Calculated properties

formula & space group & system & functional & median phonon group velocity (heat-carrying modes, minimum-κ direction) [km/s] & median phonon lifetime (heat-carrying modes, minimum-κ direction) [ps] \\
\hline
SrNi2O4 & #11 & at 600 K & r2SCAN+U & 2.7 & 3.5 \\